Simulation summary

According to hybrid DFT (HSE06), Dy vacancy in TlDySe2 (R-3m) (remark: 4f levels left out) has a transition level above valence band (0/-1) of 0.00 eV, a transition level below conduction band (0/-1) of 1.70 eV, a transition level above valence band (-1/-2) of 0.03 eV, a transition level below conduction band (-1/-2) of 1.67 eV, a transition level above valence band (-2/-3) of 0.08 eV and a transition level below conduction band (-2/-3) of 1.62 eV. At the r²SCAN+rVV10 level, Fr2Mg3S4 (Ibam) shows a field gradient Vzz (Fr) of 7.83 ×10²¹ V/m², a field gradient's asymmetry (Fr) of 0.45, a field gradient Vzz (S) of 1.24 ×10²¹ V/m², a field gradient's asymmetry (S) of 0.93, a quadrupole coupling size (S) of 2.08 MHz and a highest NQR line (S) of 1.18 MHz. At the DFT (r2SCAN) level, ScNi2In (No. 225) shows a plasma energy in r2SCAN of 5.37 eV, a resistivity at 300 K of a square wire 8 nm wide in r2SCAN of 21.7 μΩ cm, a phonon-limited resistivity at 77 K by Ziman's formula in r2SCAN of 2.64 μΩ cm, a Drude lifetime of the electrons at 300 K in r2SCAN of 11.8 fs, a rise of the phonon-limited resistivity with temperature at 300 K in r2SCAN of 0.352 % per K and a ratio of the highest to the lowest resistivity by direction in r2SCAN of 1.00. According to DFT (r2SCAN), Co7Al12 (No. 2) has an elastic constant (C45) of 7.8 GPa, an elastic constant (C46) of 8.3 GPa and an elastic constant (C56) of 6.4 GPa. According to hybrid DFT (HSE06), Li on Zn's site next to a vacancy of In in InGaZnO4 (P2/m) (an ordered alloy) (remark: Li_Zn–v_In(0) can rearrange into a lower defect; the host may rearrange around Li_Zn–v_In(0); Li_Zn–v_In can rearrange into a lower defect; the host may rearrange around v_In(0)) has a binding energy (positive if they attract) (between neutral defects) of 0.92 eV. According to DFT (r2SCAN), Sr2AgAu3Ge4 (No. 115) (remark: metallic, and in good metals electrons carry most of the heat) has a bulk over shear modulus of 3.30, a longitudinal sound speed of 3.50 km/s, a transverse sound speed of 1.62 km/s, a mean sound speed of 1.83 km/s, a Debye temperature of 196 K and a minimum lattice thermal conductivity of 0.49 W/(m K). At the DFT (r2SCAN) level, Mg3Ag3Ga2 (No. 189) shows an interband ε2 (3 eV) of 9.8 and an interband ε2 (5 eV) of 2.8. According to DFT (r2SCAN), CaPtO3 (No. 63) has a formation energy of -1.79 eV per atom. At the hybrid DFT (HSE06) level, CdInPSe (No. 160) shows a calculated band gap of 1.30 eV. According to DFT (PBEsol), Lu5YO9 (No. 157) has a formation energy of -3.55 eV per atom. According to DFT (r2SCAN), KSr(NH2)3 (No. 14) has a quadrupole coupling size (Sr) of 45.7 MHz and a highest NQR line (Sr) of 7.29 MHz. According to DFT (r2SCAN), Sr2CeZnS5 (No. 36) has an energy above hull of 35 meV/atom, a cohesive energy of 4.61 eV/atom and a density of 4.12 g/cm³. At the DFT (r2SCAN) level, BaSnHf2O6 (No. 25) shows a density of 8.232 g/cm³, a mean distance to the nearest neighbour of 2.153 Å, a lattice constant a of 4.144 Å, a lattice constant b of 8.285 Å, a lattice constant c of 4.165 Å and a mean distance from the Sn site to its 4 nearest neighbours of 2.379 Å. At the DFT (PBEsol) level, Cs2LiAg3F6 (No. 5) shows a calculated smallest direct gap of 1.266 eV. According to r²SCAN+rVV10 with HSE06 band edges, polar orthorhombic ZrO2(100) on scheelite ZrGeO4(001) has a valence offset (film less substrate) of 0.277 eV and a conduction offset (film less substrate) of -0.0439 eV. At the DFT (r2SCAN) level, the 99Ru nuclear gamma resonance (NGR) spectrum of BaRuF6 (No. 2) shows an isomer shift against Ru metal (Ru) of -0.32 mm/s, a quadrupole coupling (Ru) of 1.80 mm/s, a field gradient Vzz (Ru) of 23.3 ×10²¹ V/m² and a field gradient's asymmetry (Ru) of 0.26.